Formula, Space group, Case, Functional, Remark, Result, measured
Ag2Cu2LaLuZn6, Imm2, "biaxial ε∥ = +1.6%, (010) plane", PBEsol, without LO-TO splitting, top optical phonon 237 cm⁻¹, -
rubidium erbium copper sulfide RbEr2Cu3S5, Cmcm, -, r²SCAN, -, isochoric specific heat at 298 K 0.333 J/(g K), -
FePd6Ag intermetallic, P4/mmm, -, r²SCAN, -, interband ε2 (3 eV) 10; interband ε2 (5 eV) 4.9, -
ordered Zr0.5Ti0.5In, P4/mmm, -, r²SCAN, -, shear modulus 59.2 GPa; Young's modulus 147 GPa; Poisson ratio 0.25; density 7.41 g/cm³; hydrostatic bulk modulus 96.3 GPa; universal anisotropy index 0.48, -
zinc-blende SiGe, F-43m, "As on Si's site next to B on Si's site, an ordered alloy", HSE06, As_Si–B_Si(0) can rearrange into a lower defect; B_Si(-1) can rearrange into a lower defect, binding energy (positive if they attract) (Fermi level at the valence band's top) 0.33 eV; binding energy (positive if they attract) (Fermi level at mid-gap) 0.33 eV; binding energy (positive if they attract) (Fermi level at the conduction band's bottom) 0.33 eV; binding energy (positive if they attract) (between neutral defects) 1.43 eV, -
ScCo2Sn, Fm-3m, -, OFR2, -, net moment 0.26 μB per atom, saturation moment per atom 0.255 μB (at 4.2 or 5 K)
Ta3Ga2, P4/mbm, "(100) surface, ending in Ga over Ta", r²SCAN, -, work function 4.36 eV, -
silver gallium selenide AgGa5Se8, C2, -, r²SCAN, -, mean on site force constant (Ag) 64 N/m; mean on site force constant (Ga) 148 N/m; mean on site force constant (Se) 129 N/m, -
ordered SrCuSb0.5As0.5, P-6m2, -, r²SCAN, -, states at the Fermi level 0.036 per eV per atom, -
Sr4Zn2AlSi5, P-6m2, "Ga substituting for Zn, 1 in 6", r²SCAN, "doubtful: the cells may differ in a second way, such as a distortion that only some of them made, so their differences needn't come from the stated change", substitution energy -0.35 eV, -
strontium calcium telluride SrCa2Te3, P-3m1, -, r2SCAN + SOC, -, undoped conductivity over relaxation time (900 K) 0.00022 ×10¹⁸ per Ω m s, -
Y5Mg4Ru, P4/mmm, -, r²SCAN, -, absorption of a small sphere in water (400 to 700 nm) 20 μm²/μm³; absorption of a small sphere in water (700 to 1350 nm) 7.3 μm²/μm³, -